DFT results

r²SCAN with HSE06 band edges gives a vacancy on the phosphorus sublattice (V_P) in YPS (Pnma, orthorhombic) a unpaired electrons (charge +1) of 0.00, a unpaired electrons (charge 0) of 1 and a unpaired electrons (charge -1) of 0.00.

r2SCAN gives AgAu3 (I4/mmm, tetragonal) an absorption of a small sphere in water (400 to 700 nm) of 34 μm²/μm³ and an absorption of a small sphere in water (700 to 1350 nm) of 0.82 μm²/μm³.

HSE06 + spin-orbit coupling predicts that HgCdTe2 (Cm, monoclinic) has a undoped Seebeck coefficient (300 K) of -637 μV/K, a undoped Seebeck coefficient (600 K) of -320 μV/K and a undoped Seebeck coefficient (900 K) of -214 μV/K.

MACE-MPA-0 (machine-learned potential) predicts that Mo2IrNi (Pmmm, orthorhombic) has a volume of 14.0 Å³/atom.

PBEsol+DMFT predicts that Ba2ScFeO6 (P4/mmm, tetragonal) (ordered, space group P4/mmm, 67% unlike pairs) has a largest lasting moment of a d shell in the paramagnet of 3.037 μB and a largest instantaneous moment of a d shell of 3.287 μB.

r²SCAN with HSE06 band edges gives In on Ga's site in InGaN2 (Pmc21) (in equilibrium with the phases into which the crystal would decompose) a formation energy with Fermi level at valence band top (charge 0) of 0.13 eV.

r2SCAN predicts that Ni7GaSb2As2 (I4/mmm, tetragonal) has a states at the Fermi level of 0.34 per eV per atom.

r2SCAN predicts that TiW (P21/m, monoclinic) has a states at Fermi level with spin-orbit coupling of 0.95 per eV per atom and a cohesive energy with spin-orbit coupling of 6.12 eV/atom.

PET-MAD-S 1.6 (machine-learned potential) predicts that Ta2WCB2 (Amm2) (remark: doubtful: it relaxed to a cell whose proportions differ from the given one's by over 8%; without LO-TO splitting) has a highest zone-center phonon frequency of 586 cm-1.

rev-vdW-DF2 gives TiPtO4 (C2/m, monoclinic) a lowest optical phonon at the zone centre (negative if imaginary) of -121.8 cm⁻¹.

r2SCAN gives DyPtAs (P63/mmc, hexagonal) a volume of 20.0 Å³/atom.

r2SCAN predicts that a neutral vacancy on the zirconium sublattice (V_Zr) in HfZrO4 (P21, monoclinic) (Zr-rich growth conditions) has a change of net moment of 0.0 μB.

r²SCAN+U predicts that Sr2FeMoO6 (C2/m, monoclinic) has a mean Bader charge (Sr) of 1.63 e, a mean Bader charge (Fe) of 1.90 e, a mean Bader charge (Mo) of 2.65 e and a mean Bader charge (O) of -1.30 e.

r²SCAN+rVV10 predicts that orthorhombic copper zinc silicon sulfide (110) deposited on cubic tin telluride (100) has a work of separation of 0.321 J/m², a shortest distance across of 2.66 Å and an interface dipole of 0.684 eV.

PBEsol predicts that TiCuAl3 (P3m1) has a lowest optical phonon at the zone centre (negative if imaginary) of 133.9 cm⁻¹.

r2SCAN predicts that the (101) surface of Ba2SrWO6 (I4/m) (ending in half a plane of Sr over O) has a surface energy of 1.02 J/m2.

r²SCAN+rVV10 with HSE06 band edges predicts that a selenium-on-molybdenum antisite (Se_Mo) in W2MoSe6 (P-6m2, hexagonal) (in the growth environment that most promotes this defect) has a formation energy with Fermi level in mid gap of 2.99 eV.

r2SCAN gives W6Fe7(01-12) surface (R-3m, rhombohedral) (terminated by a half layer of Fe, with W, Fe and W2Fe2 beneath) a tensile surface stress averaged over directions of 2.8 N/m.

r²SCAN+rVV10 predicts that Cs5Sb2I2 (Cmce, orthorhombic) has an energy above hull of 28 meV/atom, a cohesive energy of 2.50 eV/atom, a density of 4.20 g/cm³ and a formation energy with spin-orbit coupling of -1.120 eV/atom.

r²SCAN + spin-orbit coupling predicts that VNi2Pt8 (C2/m) has an orbital moments (spins along b, V) of 0.062 μB.

r²SCAN+rVV10 shifted to the HSE06 gap gives CoTa2S6 (C2/m, monoclinic) a refractive index at long wavelengths of 3.85, an electronic permittivity of 14.8, a refractive index at 589 nm of 3.20, a birefringence at long wavelengths of 1.719, a birefringence at 589 nm of 0.947 and an onset of direct absorption at 1 per μm of 0.76 eV.

r2SCAN gives Fe3PtSb8 (P2/m, monoclinic) a density of 8.52 g/cm³.

r2SCAN predicts that Rh2Pt4Sb (C2/m) has a formation energy of -0.13 eV/atom.

r2SCAN predicts that chalcopyrite CuBSe2 has a net magnetic moment of 0.00 μB/atom.

r2SCAN gives La3MgC (Pm-3m) a mean Bader charge (La) of 1.06 e, a mean Bader charge (Mg) of -1.16 e and a mean Bader charge (C) of -2.01 e.

PBEsol+DMFT at 600 K with J = 1 eV and a fixed double counting, paramagnetic gives L21 Fe2TiAl (j: 1.0, double counting: fixed, bands: pbesol, kelvin: 600) a paramagnet's gap by DMFT of 0.0 eV, a mass enhancement by DMFT of 1.64, an electronic heat capacity coefficient γ by DMFT, per formula unit of 22.5 mJ/(mol K²), a paramagnet's largest lasting local moment along one axis by DMFT of 0.56 μB and a largest instantaneous local moment along one axis by DMFT of 1.84 μB.

r2SCAN gives Sr4HgSn2 (R-3m, rhombohedral) a distance to the next valence band of 0.71 eV.

PBEsol gives Au3AgSn2 (Cmcm, orthorhombic) a formation energy of -0.09 eV/atom.

r2SCAN predicts that BaPt2Ga2 (P4/nmm, tetragonal) has a calculated band gap with spin-orbit coupling of 0.00 eV.

r²SCAN+U predicts that KTlPuCl6 (Cc, monoclinic) has a net magnetic moment of 0.44 μB/atom.

r2SCAN gives Sr6Mg23 (Fm-3m, cubic) an elastic constant (C11) of 47.6 GPa, an elastic constant (C12) of 21.0 GPa and an elastic constant (C44) of 25.0 GPa.

HSE06 + spin-orbit coupling predicts that Ag2SnTeS2 (Imm2, orthorhombic) has a undoped Seebeck coefficient (600 K) of -434 μV/K and a undoped Seebeck coefficient (900 K) of -306 μV/K.